Simulation summary

1. intermetallic La<sub>4</sub>In<sub>3</sub> (R-3, no. 148): GGA-PBEsol bulk elastic modulus 49 GPa
2. Ag<sub>2</sub>HgSnS<sub>4</sub> (silver mercury tin sulfide) (I-42m, no. 121): r2SCAN+rVV10 bulk elastic modulus 61 GPa
3. tetragonal lithium ytterbium fluoride: r²SCAN bulk elastic modulus 91 GPa
4. PbGe<sub>2</sub>Si<sub>3</sub>N<sub>8</sub> (R-3m, no. 166): PET-OMat-S+D3(BJ) (machine-learned potential) bulk elastic modulus 210 GPa
5. intermetallic ScAu<sub>2</sub>Ga (Fm-3m, no. 225): BEEF-vdW bulk elastic modulus 92 GPa
6. WPt8 (I4/mmm): GGA-PBEsol bulk elastic modulus 295 GPa
7. LaPdMgGa2 (F222): SevenNet-l3i5 (machine-learned potential) (remark: doubtful: the cell is unstable against strain in DFT) bulk elastic modulus 72 GPa
8. SrCaAg<sub>2</sub>As<sub>2</sub> (strontium calcium silver arsenide) (P-3m1, no. 164): PET-OMAD-S (machine-learned potential) bulk elastic modulus 55 GPa
9. TaPt6Sn (P4/mmm): r²SCAN bulk elastic modulus 237 GPa
10. intermetallic Nb<sub>4</sub>W<sub>2</sub>CoNi (R-3m, no. 166): MACE-MPA-0 (machine-learned potential) bulk elastic modulus 211 GPa
11. potassium fluoride (Fm-3m, no. 225): r²SCAN bulk elastic modulus 35 GPa [measured: bulk modulus 31.6 GPa (rock salt, 295 K, adiabatic, from single-crystal constants, ultrasonic pulse)]
12. Bi2CuSe3Cl (P21/m): r2SCAN+rVV10 bulk elastic modulus 46 GPa
13. ScFe<sub>6</sub>Ge<sub>6</sub> (scandium iron germanide) (P6/mmm, no. 191): r²SCAN bulk elastic modulus 133 GPa
14. La2Ir2Ga (C2/c): r²SCAN bulk elastic modulus 105 GPa
15. Ag2Au7 (P-31m): r²SCAN bulk elastic modulus 143 GPa
16. YIrSi<sub>2</sub> (yttrium iridium silicide) (Immm, no. 71): r²SCAN bulk elastic modulus 148 GPa
17. Gd2RuCd (Fm-3m): r²SCAN bulk elastic modulus 81 GPa
18. intermetallic Sc<sub>4</sub>PdAl<sub>3</sub> (P4/mmm, no. 123): r²SCAN bulk elastic modulus 90 GPa
19. intermetallic Mo<sub>2</sub>Ag<sub>2</sub>CuAl<sub>3</sub> (P4mm, no. 99): EAM (force field) bulk elastic modulus 96 GPa
20. intermetallic Ti<sub>4</sub>WRu<sub>5</sub> (P4/mmm, no. 123): r²SCAN bulk elastic modulus 249 GPa
21. intermetallic Ba<sub>5</sub>Zn<sub>3</sub> (P4/mmm, no. 123): r2SCAN+rVV10 bulk elastic modulus 16 GPa
22. Al<sub>2</sub>ZnGeSb<sub>4</sub> (I-42m, no. 121): r²SCAN bulk elastic modulus 54 GPa
23. intermetallic ScHfZnCd (P4mm, no. 99): PET-OMat-S (machine-learned potential) bulk elastic modulus 85 GPa
24. Ca<sub>2</sub>CoZrO<sub>6</sub> (calcium cobalt zirconium oxide) (P2<sub>1</sub>/c, no. 14): r2SCAN+U bulk elastic modulus 179 GPa
25. Sr2Nb5O9 (P4/mmm): r²SCAN bulk elastic modulus 198 GPa
26. Sc<sub>4</sub>AsPTe<sub>2</sub> (P2/m, no. 10): r²SCAN bulk elastic modulus 81 GPa
27. intermetallic NdCuAl (P-62m, no. 189): r²SCAN bulk elastic modulus 76 GPa
28. PrNiSi<sub>2</sub> (praseodymium nickel silicide) (Cmcm, no. 63): r²SCAN bulk elastic modulus 120 GPa